Simulation summary

Formula & Space group & System & Method & Result \\
\hline
trigonal BiYCsH & P3m1 & keeping the CsInBiH lattice & PET-MAD-S 1.6 (machine-learned potential) & frequency of the lowest Γ-point optical mode (negative values denote imaginary frequencies) 55.49 cm⁻¹ \\
Ra2CuSi2O7 & P-421m & - & r2SCAN & net spin moment 0.00 μB/atom \\